Formula, Space group, Method, Remark, Result
Cs₂KScF₆, "Fm-3m, cubic", DFT (r2SCAN), -, unit cell volume 772.4 Å³; number of atoms in the cell 40
Hg₄SSe₃, "Pmmm, orthorhombic", hybrid DFT (HSE06), -, unit cell volume (8 atoms) 183.1 Å³
InGaTe₂, "P-6m2, hexagonal", PET-OMAD-S+D3(BJ) (machine-learned potential), -, cell volume V 242.3 Å³; number of atoms in the cell 8
CuGaAsCl, Cc, MACE-MPA-0 (machine-learned potential), -, unit-cell volume 384.7 Å³; number of atoms in the cell 16
BaMg₂(AsO₄)₂, "R-3, rhombohedral", DFT (r2SCAN), -, unit cell volume (hexagonal axes) 507.8 Å³; number of atoms in the cell 39
WCr₃, "Fm-3m, cubic", DFT (r2SCAN), -, unit cell volume 201.0 Å³; number of formula units Z 4; volume per atom 12.56 Å³
Y2SnAlC, P4/mmm, vdW-DF2, -, unit cell volume (Z = 1) 107.9 Å³; volume per atom 21.59 Å³
LaIr₃Cu₂, "P6/mmm, hexagonal", r2SCAN+rVV10, -, conventional cell volume 98.96 Å³; number of formula units Z 1
NaCl-type LaAs, -, r2SCAN+rVV10, -, unit cell volume 235.6 Å³; number of atoms in the cell 8; volume per atom 29.45 Å³
CrFe₄Rh, "F-43m, cubic", DFT (PBEsol), doubtful, volume of the unit cell 275.8 Å³; number of formula units Z 4
Heusler Ba₂HgSn, -, DFT (PBE), -, unit cell volume (16 atoms) 609.8 Å³
NbVCN, P-6m2, DFT (r2SCAN), -, unit-cell volume (8 atoms) 81.79 Å³
FeMo₃S₈, "Pm, monoclinic", DFT (r2SCAN), -, volume of the unit cell (24 atoms) 449.0 Å³
Ag₂CdGeS₂Te₂, "C2, monoclinic", DFT-LDA, -, unit-cell volume (16 atoms) 410.6 Å³
TaMoC, "C2/m, monoclinic", DFT (r2SCAN), -, volume of the conventional unit cell 157.8 Å³; number of atoms in the cell 12
BiS₂, "C2/m, monoclinic", r2SCAN+rVV10, -, volume of the conventional unit cell 576.7 Å³; number of atoms in the cell 24
TaN, "P6₃mc, hexagonal", DFT (PBEsol), -, cell volume V (Z = 2) 51.21 Å³
Ag2S3, Fdd2, HSEsol, -, volume of the unit cell (Z = 8) 926.0 Å³; volume per atom 23.15 Å³
NaMoN₃, "Pm-3m, cubic", PET-MAD-S 1.6 (machine-learned potential), -, conventional cell volume 61.29 Å³; number of atoms in the cell 5
MgIr₂Sn₂, "P4/nmm, tetragonal", SevenNet-l3i5 (machine-learned potential), -, cell volume (Z = 2) 207.0 Å³
MnPd₃Ge₂, "Pnma, orthorhombic", DFT (r2SCAN), -, unit cell volume (24 atoms) 361.2 Å³
VMo₇(P₂O₇)₈, "P-1, triclinic", r2SCAN+U, -, cell volume V (Z = 1) 1030 Å³
YLaSi₂O₇, "C2, monoclinic", MACE-MPA-0 (machine-learned potential), -, cell volume V 310.1 Å³; number of atoms in the cell 22
Ti₄C₃N, "R-3m, rhombohedral", PET-MAD-S 1.6 (machine-learned potential), -, "conventional cell volume (hexagonal axes, 24 atoms) 241.3 Å³; volume per atom 10.06 Å³"
P4Te3, R-3m, r2SCAN+rVV10, -, volume of the conventional unit cell (hexagonal axes) 471.6 Å³; number of formula units Z 3
TiV₅W₂, "I4/mmm, tetragonal", DFT-LDA, -, unit cell volume 217.6 Å³; number of formula units Z 2
GeSi2C2Sn, P3m1, PET-OMAD-S (machine-learned potential), -, volume of the unit cell 92.05 Å³; number of formula units Z 1
NaGd₂F₇, "C2/m, monoclinic", DFT (PBE), -, volume of the unit cell (20 atoms) 270.6 Å³; volume per atom 13.53 Å³
orthorhombic CsO₄I, "Pnma, orthorhombic", hybrid DFT (HSE06), -, conventional cell volume (24 atoms) 539.7 Å³; volume per atom 22.49 Å³
Ni₂InBi₃, "P4₂/mcm, tetragonal", hybrid DFT (HSE06), -, unit-cell volume (12 atoms) 272.9 Å³
NbTaMo₄, "P3m1, trigonal", DFT (r2SCAN), -, conventional cell volume 97.87 Å³; number of formula units Z 1
BAlP₂, "P3m1, trigonal", MS2, -, volume of the unit cell 63.36 Å³; number of atoms in the cell 4